First-principles data

Q: What does DFT-PBEsol give for Fe$_2$Sn$_3$Pb (Fmm2) (remark: another spin order may be lower)?
A: The total spin moment is 3.10 μB/formula unit.

Q: What does r2SCAN+rVV10 give for Sc$_3$InS$_6$ (C2/c)?
A: The total spin moment is 0.00 μB/formula unit.

Q: What does HISS give for fergusonite SmNbO$_4$ (remark: other calculations of this phase find no net moment)?
A: The total spin moment is 5.00 μB/formula unit.

Task: estimate the r2SCAN+rVV10 result for Cs2V2As2S (Cmmm).
Answer: total spin moment 0.00 μB/formula unit

Q: What does DFT-r2SCAN give for TiMn$_2$Rh (Fm$\bar{3}$m)?
A: The total spin moment is 5.86 μB/formula unit.

Q: What does DFT-r2SCAN give for Mn$_3$Pd$_4$O$_6$F$_6$ (I$\bar{4}$3m) (remark: another spin order may be lower)?
A: The total spin moment is 4.52 μB/formula unit.

Task: estimate the DFT-r2SCAN result for Ca$_3$Au$_2$Si$_2$ (Imm2).
Answer: total spin moment 0.00 μB/formula unit

Q: What does TASK give for SrCuBr4 (I4/mcm) (remark: another spin order may be lower)?
A: The total spin moment is 1.00 μB/formula unit.